Computed values

- LaRhSn [C2/m]: DFT (r2SCAN) states at the Fermi level per eV per atom of its element (La 5d) 0.33, states at the Fermi level per eV per atom of its element (La 4f) 0.046, states at the Fermi level per eV per atom of its element (Rh 4d) 0.22, states at the Fermi level per eV per atom of its element (Sn 5s) 0.027, states at the Fermi level per eV per atom of its element (Sn 5p) 0.21
- O₆Sn₅ [#14], Sn 3d XPS peak, reference: white tin, in space group 141: DFT (r2SCAN) binding energy from the valence band top 485.42 eV, binding energy shift 0.52 eV, initial state part of the shift -0.94 eV, screening part of the shift 1.46 eV
- GaNa₃P₄Sr₃ [#186], at 300 kelvin: r2SCAN+rVV10 cubic forces at classical thermal displacements percent of harmonic 20, four phonon percent of heat carrying phonons scattering 6, tunnelling percent of conductivity 16
- CdNi₄Yb [#216], (1 1 0) face, terminated by YbNi₂Cd over 2 Ni: DFT (r2SCAN) work function 3.54 eV
- FeK₂NaO₃ [#67], F-on-O substitution (next to 1 Fe), 1/12 substitution: DFT (PBEsol) net spin moment of the cell 1 μB, largest spin moment on one atom 3.379 μB
- AlNiY [#189]: OFR2 calculated band gap 0.00 eV
- CuLaMg₂ [#63]: DFT (r2SCAN) states at the Fermi level per eV per atom of its element (La 5d) 1.18, states at the Fermi level per eV per atom of its element (La 4f) 0.095, states at the Fermi level per eV per atom of its element (Cu 3d) 0.046
- LaAuO2 [R-3m]: DFT (r2SCAN) field gradient Vzz (La) 27.3 ×10²¹ V/m², field gradient's asymmetry (La) 0.00, quadrupole coupling size (La) 136 MHz, highest NQR line (La) 29.1 MHz, field gradient Vzz (O) 9.46 ×10²¹ V/m², field gradient's asymmetry (O) 0.00